First-principles data

[r2SCAN meta-GGA] PtTe [R-3m]: width of the hyperbolic range of photon energy = 0.00 eV, chroma C* = 7, lightness L* = 83, redness a* = -2, yellowness b* = 6, least plasma energy over polarisations = 5.03 eV
[r2SCAN meta-GGA] Zr2ZnN [Cmcm]: width of the hyperbolic range of photon energy = 0.00 eV, chroma C* = 3, lightness L* = 78.3, redness a* = 3, yellowness b* = 1, least plasma energy over polarisations = 2.35 eV
[r2SCAN meta-GGA] Nb5Rh [Cmmm]: width of the hyperbolic range of photon energy = 0.00 eV, chroma C* = 7, lightness L* = 85, redness a* = 1, yellowness b* = 7, least plasma energy over polarisations = 5.50 eV
[r2SCAN meta-GGA] Ca7Sb3O2 [I4/mmm]: width of the hyperbolic range of photon energy = 0.09 eV, chroma C* = 14, lightness L* = 55, redness a* = -1, yellowness b* = -13, least plasma energy over polarisations = 0.89 eV
[r2SCAN meta-GGA] Ta2NiB2 [Immm]: width of the hyperbolic range of photon energy = 0.00 eV, chroma C* = 3, lightness L* = 74, redness a* = 3, yellowness b* = 1, least plasma energy over polarisations = 3.82 eV
[r2SCAN meta-GGA] KPo4Te3 [R-3m]: width of the hyperbolic range of photon energy = 0.00 eV, chroma C* = 6, lightness L* = 95, redness a* = -3, yellowness b* = -5, least plasma energy over polarisations = 0.73 eV
[r2SCAN+rVV10] ScTe3 [Cmcm]: width of the hyperbolic range of photon energy = 1.34 eV, chroma C* = 2, lightness L* = 76, redness a* = 1, yellowness b* = 1, least plasma energy over polarisations = 0.63 eV
[r2SCAN+rVV10] SrBiMn2O6 [I4mm]: width of the hyperbolic range of photon energy = 0.00 eV, chroma C* = 17, lightness L* = 41, redness a* = 16, yellowness b* = -7, least plasma energy over polarisations = 3.22 eV